r²SCAN with HSE06 band edges gives a B monovacancy (V<sub>B</sub>) in BaBiBS<sub>4</sub> (#12) a number of unpaired electrons per defect of charge +3 of 0.00, a number of unpaired electrons per defect of charge +2 of 1, a number of unpaired electrons per defect of charge +1 of 0.00, a number of unpaired electrons per defect of charge -1 of 0.00 and a number of unpaired electrons per defect of charge -3 of 0.00.

r²SCAN with HSE06 band edges gives a Zn-on-Cu substitution (Zn<sub>Cu</sub>) in AgCu<sub>2</sub>PS<sub>4</sub> (#31) a number of unpaired electrons per defect of charge +1 of 0.00, a number of unpaired electrons per defect of charge 0 of 1 and a number of unpaired electrons per defect of charge -1 of 0.00.

r²SCAN with HSE06 band edges gives a native Ga interstitial (Ga<sub>i</sub>) in Mg<sub>2</sub>GaPN<sub>4</sub> (#31) (remark: further charges may be stable) a number of unpaired electrons per defect of charge +3 of 0.00, a number of unpaired electrons per defect of charge +2 of 1 and a number of unpaired electrons per defect of charge +1 of 0.00.

r²SCAN with HSE06 band edges gives a Cu interstitial (Cu<sub>i</sub>) in δ-uranyl oxide (remark: further charges may be stable; The perfect crystal gains by a distortion that a defect or a carrier set off in another calculation, so it is probably unstable at 0 K, and these numbers are for the undistorted form) a number of unpaired electrons per defect of charge +3 of 0.00, a number of unpaired electrons per defect of charge +2 of 1, a number of unpaired electrons per defect of charge +1 of 0.00 and a number of unpaired electrons per defect of charge 0 of 1.

r²SCAN with HSE06 band edges gives a Na monovacancy (V<sub>Na</sub>) in KNaS (#62) (remark: further charges may be stable) a number of unpaired electrons per defect of charge 0 of 1 and a number of unpaired electrons per defect of charge -1 of 0.00.

r²SCAN+rVV10 with HSE06 band edges predicts that a H interstitial (H<sub>i</sub>) in CsNb<sub>4</sub>Br<sub>11</sub> (#51) has a number of unpaired electrons per defect of charge +1 of 0.00 and a number of unpaired electrons per defect of charge 0 of 1.

r²SCAN with HSE06 band edges predicts that O vacancy in SrNb2V2O11 (Cm) (site 4b at 0.47 0.26 0.74) (remark: further charges may be stable; By its imaginary polar vibration the perfect crystal would distort at 0 K, and these numbers are for the undistorted form) has a number of unpaired electrons per defect of charge +2 of 0.00 and a number of unpaired electrons per defect of charge +1 of 1.

r²SCAN with HSE06 band edges gives a Cu-on-Mg substitution (Cu<sub>Mg</sub>) in rock-salt magnesium sulphide a number of unpaired electrons per defect of charge 0 of 1 and a number of unpaired electrons per defect of charge -1 of 0.00.

r²SCAN with HSE06 band edges gives a Ni-on-Rh substitution (Ni<sub>Rh</sub>) in HgRh<sub>2</sub>Se<sub>4</sub> (#227) a number of unpaired electrons per defect of charge 0 of 1 and a number of unpaired electrons per defect of charge -1 of 2.

r²SCAN+rVV10 with HSE06 band edges gives a Ni-on-Mg substitution (Ni<sub>Mg</sub>) in ordered Mg<sub>0.25</sub>Hg<sub>0.75</sub>Te (#215) a number of unpaired electrons per defect of charge +1 of 3, a number of unpaired electrons per defect of charge 0 of 2 and a number of unpaired electrons per defect of charge -1 of 1.

r²SCAN+rVV10 with HSE06 band edges predicts that a P-on-Si substitution (P<sub>Si</sub>) in silicon diselenide (#14) (Wyckoff 4e, x = 0.34, y = 0.15, z = 0.72) has a number of unpaired electrons per defect of charge +1 of 0.00, a number of unpaired electrons per defect of charge 0 of 1 and a number of unpaired electrons per defect of charge -1 of 0.00.

r²SCAN with HSE06 band edges gives a N-on-Se substitution (N<sub>Se</sub>) in Cu<sub>2</sub>CdSiTeSe<sub>3</sub> (#8) (2a (0.89, 0, 0.74)) a number of unpaired electrons per defect of charge 0 of 1 and a number of unpaired electrons per defect of charge -1 of 0.00.

r²SCAN with HSE06 band edges predicts that a N-on-O substitution (N<sub>O</sub>) in Al<sub>4</sub>SnO<sub>7</sub> (#31) (4b (0.22, 0.36, 0.17)) (remark: further charges may be stable) has a number of unpaired electrons per defect of charge 0 of 1 and a number of unpaired electrons per defect of charge -1 of 0.00.

r²SCAN with HSE06 band edges gives a La-on-Sr substitution (La<sub>Sr</sub>) in Sr<sub>2</sub>ZnS<sub>3</sub> (#62) (Wyckoff position 4c at (0.08, 0.25, 0.21)) (remark: further charges may be stable) a number of unpaired electrons per defect of charge +1 of 0.00 and a number of unpaired electrons per defect of charge 0 of 1.

r²SCAN with HSE06 band edges gives an O-on-F substitution (O<sub>F</sub>) in rutile magnesium fluoride (#136) a number of unpaired electrons per defect of charge +1 of 2, a number of unpaired electrons per defect of charge 0 of 1 and a number of unpaired electrons per defect of charge -1 of 0.00.

r²SCAN with HSE06 band edges gives a F monovacancy (V<sub>F</sub>) in Sr<sub>2</sub>BN<sub>2</sub>F (#62) a number of unpaired electrons per defect of charge +1 of 0.00, a number of unpaired electrons per defect of charge 0 of 1 and a number of unpaired electrons per defect of charge -1 of 0.00.

r²SCAN with HSE06 band edges gives O on P's site in PdP2 (C2/c) a number of unpaired electrons per defect of charge +1 of 0.00, a number of unpaired electrons per defect of charge 0 of 1 and a number of unpaired electrons per defect of charge -1 of 0.00.

r²SCAN with HSE06 band edges gives a S-on-O substitution (S<sub>O</sub>) in Cu<sub>2</sub>WO<sub>4</sub> (#2) (on the 2i (0.13, 0.66, 0.6) site) a number of unpaired electrons per defect of charge +1 of 1 and a number of unpaired electrons per defect of charge 0 of 0.00.

r²SCAN with HSE06 band edges predicts that a Zr_La center in hexagonal La3CoWO6S3 (P6_3/m) (remark: further charges may be stable) has a number of unpaired electrons per defect of charge +1 of 0.00 and a number of unpaired electrons per defect of charge 0 of 1.

r²SCAN with HSE06 band edges predicts that a Ba monovacancy (V<sub>Ba</sub>) in BaY<sub>4</sub>Si<sub>5</sub>O<sub>17</sub> (#11) has a number of unpaired electrons per defect of charge +2 of 0.00, a number of unpaired electrons per defect of charge -1 of 1 and a number of unpaired electrons per defect of charge -2 of 0.00.

r²SCAN with HSE06 band edges predicts that an O monovacancy (V<sub>O</sub>) in dicopper trioxide (#43) (16b (0.02, 0.33, 0.12)) (remark: further charges may be stable) has a number of unpaired electrons per defect of charge +2 of 0.00, a number of unpaired electrons per defect of charge +1 of 1 and a number of unpaired electrons per defect of charge 0 of 0.00.

r²SCAN with HSE06 band edges gives a Zr monovacancy (V<sub>Zr</sub>) in Zr<sub>2</sub>Pt<sub>2</sub>GaSb (#122) a number of unpaired electrons per defect of charge 0 of 2, a number of unpaired electrons per defect of charge -3 of 1 and a number of unpaired electrons per defect of charge -4 of 0.00.

r²SCAN+rVV10 with HSE06 band edges gives Se on Mo's site in 2H-MoSe2 (P63/mmc) (remark: further charges may be stable; The perfect crystal gains by a distortion that a defect or a carrier set off in another calculation, so it is probably unstable at 0 K, and these numbers are for the undistorted form) a number of unpaired electrons per defect of charge 0 of 0.00, a number of unpaired electrons per defect of charge -1 of 1 and a number of unpaired electrons per defect of charge -2 of 0.00.

r²SCAN+rVV10 with HSE06 band edges predicts that an I monovacancy (V<sub>I</sub>) in thorium nitride iodide (#129) (remark: further charges may be stable) has a number of unpaired electrons per defect of charge +1 of 0.00, a number of unpaired electrons per defect of charge 0 of 1 and a number of unpaired electrons per defect of charge -1 of 0.00.